{"compound": "VTiGeC", "space_group": "No. 164", "method": "DFT (r2SCAN)", "bulk modulus [GPa]": 183}
{"compound": "NaSb", "space_group": "No. 14", "method": "HSE06+SOC", "undoped Seebeck coefficient (600 K) [μV/K]": -312, "undoped Seebeck coefficient (900 K) [μV/K]": -222}
{"compound": "rock-salt HfN", "space_group": "Fm-3m", "method": "optB86b-vdW", "elastic constant C33 [GPa]": 626, "elastic constant C44 [GPa]": 115, "elastic constant C66 [GPa]": 115, "expt.": "C44 = 150 GPa (rock salt)"}
{"compound": "Pu2CuKCl8", "space_group": "No. 2", "method": "r2SCAN+rVV10", "magnetisation [T]": 0.36}
{"compound": "LuLa3O", "space_group": "Pm-3m", "method": "DFT (PBEsol)", "bulk modulus [GPa]": 60}
{"compound": "C40 tantalum disilicide", "space_group": "No. 181", "method": "DFT (r2SCAN)", "cohesive energy [eV per atom]": 6.20}
{"compound": "MgScNO", "space_group": "Pmma", "method": "DFT (PBEsol)", "bulk modulus [GPa]": 141}
{"compound": "Pt2Pd5Ta", "space_group": "No. 55", "method": "DFT (r2SCAN)", "states at the Fermi level [per eV per atom]": 0.65}